Calculated properties

At the AMSET (r2SCAN's bands fitted to HSE06's, with spin-orbit coupling) level, ZnBe4S5 (space group #44) (temperature: 300, bands: hse06, carriers: holes, doping: 19) shows an AMSET-calculated hole mobility μ_h at room temperature of 112 cm²/(V s), a μ_h (AMSET, 300 K, second-best axis) of 71 cm²/(V s), a relative contribution of polar optical phonons to hole scattering in the pure crystal at room temperature of 81 %, an inverse hole lifetime due to polar phonons in the impurity-free crystal at room temperature of 19.9 per ps, a hole mobility at p = 10¹⁹ cm⁻³ and 300 K (AMSET) of 39 cm²/(V s) and an AMSET electrical conductivity at room temperature for a hole concentration of 10¹⁹ cm⁻³ of 62 S/cm.
According to AMSET in r2SCAN with spin-orbit coupling, SrMg2N2 (space group #164) has an AMSET-calculated hole mobility μ_h at room temperature of 14 cm²/(V s) and a Seebeck coefficient calculated with AMSET at room temperature and a hole concentration of 10¹⁹ cm⁻³ of 429 μV/K.